- SrRb2P2O6 (C2/m, monoclinic), at a temperature of 300 K: r2SCAN meta-GGA third- to second-order force ratio F_3/F_2 in percent at classical thermal displacements 15
- AgCa2F6 (P-1, triclinic), at a temperature of 300 K: r2SCAN meta-GGA third- to second-order force ratio F_3/F_2 in percent at classical thermal displacements 22, 4ph percentage of the scattering rate of heat-carrying modes 10, percent of lattice heat conduction due to interband phonon tunneling 19
- La2SrSe4 (I-42d, tetragonal), at a temperature of 600 K: r2SCAN+rVV10 third- to second-order force ratio F_3/F_2 in percent at classical thermal displacements 22, 4ph percentage of the scattering rate of heat-carrying modes 12, percent of lattice heat conduction due to interband phonon tunneling 26
- GdCsTe4 (P4/nbm, tetragonal), at a temperature of 300 K: r2SCAN+rVV10 third- to second-order force ratio F_3/F_2 in percent at classical thermal displacements 22, 4ph percentage of the scattering rate of heat-carrying modes 7, percent of lattice heat conduction due to interband phonon tunneling 8